At the PBEsol level, monoclinic Br4HfI2Rb2 in No. 12 shows a unit cell volume (18 atoms) of 654.6 Å³ and a volume per atom of 36.37 Å³.
According to r²SCAN, rhombohedral AsHfRbS in No. 160 has a unit cell volume (hexagonal axes, 12 atoms) of 308.0 Å³.
At the PBEsol level, rhombohedral HgMgSe2 in No. 160 shows a unit cell volume (hexagonal axes, 12 atoms) of 330.5 Å³ and a volume per atom of 27.54 Å³.
According to PET-OMAD-S (machine-learned potential), B20 CrSi has a unit cell volume of 93.90 Å³ and a number of formula units Z of 4.
At the revPBE level, Na2VBiO6 in R3 shows a unit cell volume (hexagonal axes) of 422.7 Å³ and a number of atoms in the cell of 30.
According to r²SCAN+rVV10, trigonal O6Tl2W in No. 150 has a unit cell volume (27 atoms) of 354.5 Å³.
According to PET-MAD-S 1.6 (machine-learned potential), Na4Ag2SbAs in Amm2 has a unit cell volume of 391.2 Å³ and a number of formula units Z of 2.
According to PBEsol, WN in P63/mmc has a unit cell volume of 79.65 Å³ and a number of formula units Z of 4.
According to PBEsol, trigonal Bi2Li3Nd in No. 164 has a unit cell volume (Z = 1) of 138.3 Å³.
At the r²SCAN level, rhombohedral FGe2K2Pt4 in No. 166 shows a unit cell volume (hexagonal axes, Z = 3) of 547.6 Å³.
According to r²SCAN+rVV10, monoclinic Ni3Sb2Te2 in No. 8 has a unit cell volume (14 atoms) of 273.0 Å³.
According to PBEsol, wolframite-type NbO4Sc in No. 13 has a unit cell volume (12 atoms) of 138.1 Å³.